First-principles data

Formula  Space group  Theory  Remark  Result
AlB4As5  Imm2, #44  r2SCAN  -  volume of the unit cell (Z = 2) 307.3 Å³; volume per atom 15.37 Å³
Al3B3N4As2  P3m1  PBE+D3(BJ)  doubtful: the cell may not be fully relaxed  volume of the unit cell 196.3 Å³; number of formula units Z 1
NiPd2RuGe2  P42/nmc, #137  PBEsol  -  conventional cell volume 169.6 Å³; number of formula units Z 2; volume per atom 14.14 Å³
Ga2InAl5N2As6  Pm, #6  GFN1-xTB (tight binding)  -  conventional cell volume 308.9 Å³; number of formula units Z 1
MgZn4S5  I-4m2  r2SCAN+rVV10  -  cell volume (20 atoms) 398.9 Å³
CaZn2F6  P-31m  r2SCAN+rVV10  -  unit cell volume (Z = 1) 115.0 Å³
Mo2HfC2Si  P3m1, #156  PBE  -  unit cell volume (Z = 1) 78.45 Å³; volume per atom 13.08 Å³
V5Mo3  P4/mmm  r2SCAN  -  cell volume V (Z = 1) 112.6 Å³
Hg3TlSe2  C2/m, #12  r2SCAN+rVV10  -  conventional cell volume 660.5 Å³; number of atoms in the cell 24
IrTi5  Cmmm, #65  PBEsol  -  volume of the conventional unit cell 188.3 Å³; number of formula units Z 2
SnAs4  R-3m, #166  rev-vdW-DF2  -  unit-cell volume (hexagonal axes) 326.8 Å³; number of formula units Z 3
CrAlWN3  R32, #155  SevenNet-l3i5 (machine-learned potential)  -  volume of the conventional unit cell (hexagonal axes, 36 atoms) 333.8 Å³
CsCdAl2As3  P42/mmc  r2SCAN  -  unit cell volume (Z = 2) 379.3 Å³
In3AgP2Se2  P-4m2, #115  HSE06+D3  -  volume of the unit cell 206.6 Å³; number of formula units Z 1
TiCrN  P4/nmm, #129  r2SCAN  -  volume of the unit cell (Z = 2) 64.38 Å³
La3Au3Sb2AsH3  R3  PBEsol  -  volume of the unit cell (hexagonal axes, 36 atoms) 700.4 Å³
AlIrTcTa  F-43m, #216  r2SCAN  -  cell volume V (Z = 4) 238.0 Å³
InK3S3  C2/m, #12  r2SCAN  -  conventional cell volume (28 atoms) 866.9 Å³
GaAuZr  F-43m, #216  PBEsol  -  unit cell volume 241.2 Å³; number of formula units Z 4
InZnAuTi  F-43m, #216  PBEsol  -  volume of the conventional unit cell 273.6 Å³; number of formula units Z 4
Mn2Tl3Se4  C2/c, #15  r2SCAN+rVV10  -  conventional cell volume (Z = 4) 1004 Å³
LiC5O4N2H3·H2O  P1, #1  HSE06+D3  -  volume of the conventional unit cell (18 atoms) 170.8 Å³
NaHTe  P21/m  HSE06  -  cell volume 145.9 Å³; number of formula units Z 2
Sn2MgPb2Se5  R-3m, #166  PET-OMat-S (machine-learned potential)  -  volume of the conventional unit cell (hexagonal axes) 820.9 Å³; number of atoms in the cell 30
LuGaAl2O6  R3  PBE  -  unit cell volume (hexagonal axes, 30 atoms) 302.1 Å³; volume per atom 10.07 Å³
Mn2CrSe3  C2/m, #12  MACE-MPA-0 (machine-learned potential)  -  unit-cell volume (Z = 4) 469.2 Å³
SnZrCu4Te6  Cm, #8  r2SCAN  -  conventional cell volume (24 atoms) 690.6 Å³
MnFeCoSi  F-43m  r2SCAN+rVV10  -  cell volume (Z = 4) 170.9 Å³
Mg2VO3  P-3m1  HSE06  -  cell volume 56.88 Å³; number of formula units Z 1
FeSi-type rhodium silicide  -  PBEsol  -  volume of the conventional unit cell (Z = 4) 102.0 Å³; volume per atom 12.75 Å³
V3Re3RuSi  R3m  r2SCAN  -  unit cell volume (hexagonal axes, 24 atoms) 322.8 Å³
Si4Ge2CSn  P3m1, #156  r2SCAN  -  volume of the unit cell (8 atoms) 159.4 Å³